trigonal BAl3AsSb3 [No. 156] by SCAN+rVV10 -> cell volume 202.9 Å³, number of formula units Z 1
cubic strontium carbonate (SrCO3) [No. 198] by r2SCAN meta-GGA -> cell volume (Z = 4) 287.4 Å³
tetragonal Co4Mn [No. 87] by MEAM (force field) -> cell volume (10 atoms) 111.5 Å³, volume per atom 11.15 Å³
LiCrO2 [C2/m] by rigid-ion Morse (force field) -> cell volume (Z = 2) 70.36 Å³
monoclinic TiRh10Ge5 [No. 6] by PET-OMAD-S (machine-learned potential) -> cell volume 220.1 Å³, number of atoms in the cell 16
Hf2GeSiO8 [I-4] by MACE-MPA-0 (machine-learned potential) -> cell volume 246.1 Å³, number of formula units Z 2, volume per atom 10.25 Å³
monoclinic CrTi3C [No. 11] by r2SCAN meta-GGA -> cell volume 560.4 Å³, number of formula units Z 8
orthorhombic ZnK2Si2O6 [No. 20] by r2SCAN+rVV10 -> cell volume 615.1 Å³, number of atoms in the cell 44, volume per atom 13.98 Å³
orthorhombic SnMoTa3P3 [No. 38] by r2SCAN meta-GGA -> cell volume 269.4 Å³, number of formula units Z 2, volume per atom 16.84 Å³
orthorhombic Ni5PtFeMn [No. 74] by GGA-PBE -> cell volume 382.9 Å³, number of formula units Z 4, volume per atom 11.97 Å³
NaAg2 [Fd-3m] by r2SCAN meta-GGA -> cell volume (Z = 8) 496.1 Å³, volume per atom 20.67 Å³
C17H16O2 [P-1] by r2SCAN+rVV10 -> cell volume (Z = 2) 629.3 Å³
elemental silver (Ag) by MS-PBEl -> cell volume 68.70 Å³, number of atoms in the cell 4, volume per atom 17.17 Å³
rhombohedral Cd4NaAs3 [No. 166] by r2SCAN meta-GGA -> cell volume (hexagonal axes) 589.2 Å³, number of atoms in the cell 24
Ga2Al2Te5Se [P1] by GGA-PBEsol -> cell volume 296.8 Å³, number of formula units Z 1
orthorhombic WMoN [No. 59] by DFT-LDA -> cell volume 70.09 Å³, number of formula units Z 2
Fe2Co3Zn [P-3m1] by GGA-PBEsol -> cell volume 132.1 Å³, number of formula units Z 2, volume per atom 11.01 Å³
cubic CoLu4Li [No. 216] by GGA-PBE -> cell volume 2287 Å³, number of formula units Z 16, volume per atom 23.82 Å³
tetragonal Cu3CrTi4 [No. 123] by PET-OMat-S (machine-learned potential) -> cell volume (8 atoms) 115.3 Å³
Y3Ag2AuCu3In3 [Imm2] by HSE06 hybrid DFT -> cell volume (24 atoms) 476.7 Å³
hexagonal Ni2Y2I [No. 194] by r2SCAN+rVV10 -> cell volume 227.6 Å³, number of formula units Z 2
tetragonal GaCuI4 [No. 82] by r2SCAN+rVV10 -> cell volume (12 atoms) 422.6 Å³, volume per atom 35.22 Å³
rhombohedral RbF3 [No. 166] by B3LYP -> cell volume (hexagonal axes) 305.8 Å³, number of formula units Z 3
orthorhombic Pt5Rh [No. 65] by r2SCAN meta-GGA -> cell volume (12 atoms) 181.6 Å³, volume per atom 15.13 Å³
orthorhombic NiCr3V4 [No. 47] by r2SCAN meta-GGA -> cell volume (8 atoms) 100.8 Å³
tetragonal Ni2AuW [No. 119] by EAM (force field) -> cell volume (Z = 2) 110.4 Å³
orthorhombic Ga3NAs2 [No. 44] by r2SCAN meta-GGA -> cell volume (12 atoms) 219.6 Å³
LiCa2SiN3 [C2/m] by r2SCAN meta-GGA -> cell volume (28 atoms) 349.7 Å³
hexagonal Zn3Pt2Ca [No. 191] by r2SCAN meta-GGA -> cell volume 104.1 Å³, number of formula units Z 1, volume per atom 17.35 Å³
tetragonal Au3Cs4Cl [No. 139] by r2SCAN meta-GGA -> cell volume 752.3 Å³, number of atoms in the cell 16
Ba3CoO5 [I4/mcm] by r2SCAN meta-GGA -> cell volume (Z = 4) 617.8 Å³
rhombohedral La8As3P3N [No. 166] by r2SCAN+rVV10 -> cell volume (hexagonal axes, Z = 3) 1301 Å³